compound; space group; case; method; remark; result
Er2BiN2; I4/mmm; -; SevenNet-l3i5 (machine-learned potential); -; lowest optical phonon frequency at Γ (imaginary shown as negative) 46.97 1/cm
monoclinic Cs₂Cd₂OSe₂; C2/m, monoclinic; -; SevenNet-0+D3(BJ) (machine-learned potential); -; lowest optical phonon frequency at Γ (imaginary shown as negative) 46.57 1/cm
tetragonal LiAgAl₂Te₄; I-4, tetragonal; -; r²SCAN; -; lowest optical phonon frequency at Γ (imaginary shown as negative) 41.16 1/cm
Li2GeSeTe; P21/m; -; PBEsol; -; lowest optical phonon frequency at Γ (imaginary shown as negative) 38.69 1/cm
monoclinic La₂YFe₃Si₆; C2/m, monoclinic; +2.25% shear strain between [100] and [010]; r²SCAN; -; lowest optical phonon frequency at Γ (imaginary shown as negative) 103.2 1/cm
TeS2; C2; +6.75% shear strain between [001] and [010]; rVV10; doubtful: it relaxed to a cell whose proportions differ from the given one's by over 8%; lowest optical phonon frequency at Γ (imaginary shown as negative) 129.1 1/cm
monoclinic Rb₂H₂Te; C2/c, monoclinic; +0.8% biaxial strain in the (100) plane; PBEsol; -; "lowest optical phonon frequency at Γ (imaginary shown as negative) -112.7 1/cm; ε∞ (isotropic average) 3.648; polarization-averaged long-wavelength refractive index 1.910"
triclinic CaGe₂O₅; -; +2% biaxial strain in the (100) plane; PBEsol; -; lowest optical phonon frequency at Γ (imaginary shown as negative) 95.06 1/cm
orthorhombic TaNbCN; Pmn2₁, orthorhombic; -; MACE-MPA-0 (machine-learned potential); -; lowest optical phonon frequency at Γ (imaginary shown as negative) 108.1 1/cm
trigonal Zr₂N; P-3m1, trigonal; -; HSEsol; -; lowest optical phonon frequency at Γ (imaginary shown as negative) 162.6 1/cm
aluminum nitride; -; -; MEAM (force field); -; lowest optical phonon frequency at Γ (imaginary shown as negative) 195.4 1/cm
monoclinic Mg₂ZnCdSe₄; Cm, monoclinic; +3% biaxial strain in the (010) plane; PBEsol; -; lowest optical phonon frequency at Γ (imaginary shown as negative) 45.06 1/cm
tetragonal Ir₂ZnGe; P4/mmm, tetragonal; -; SevenNet-0 (machine-learned potential); -; lowest optical phonon frequency at Γ (imaginary shown as negative) 66.81 1/cm
tetragonal Zn₂AuCu; P4/mmm, tetragonal; -; PBEsol; -; lowest optical phonon frequency at Γ (imaginary shown as negative) 93.63 1/cm
tetragonal BeHg₃Te₄; I-42m, tetragonal; -; rVV10; -; lowest optical phonon frequency at Γ (imaginary shown as negative) 17.39 1/cm
TlInS; Cmcm; -0.8% biaxial strain in the (001) plane; PBEsol; -; lowest optical phonon frequency at Γ (imaginary shown as negative) 32.18 1/cm